We ran HSE06 on Y7RuI12 (R-3) and found that its magnitude of the largest Ru magnetic moment within atomic spheres is 0.11 μB. When C10H12ClCuNO4 (P-1) is calculated with HSE06, the magnitude of the largest Cu magnetic moment within atomic spheres is 0.75 μB. We ran HSE06 on Sr4CoHfO8 (Cmmm) and found that its magnitude of the largest Co magnetic moment within atomic spheres is 1.01 μB. We ran HSE06 on Ba2CrAmO6 (Fm-3m) and found that its magnitude of the largest Am magnetic moment within atomic spheres is 3.94 μB and its magnitude of the largest Cr magnetic moment within atomic spheres is 2.50 μB. We ran HSE06 on AlV2F9 (P-3m1) and found that its magnitude of the largest V magnetic moment within atomic spheres is 1.54 μB.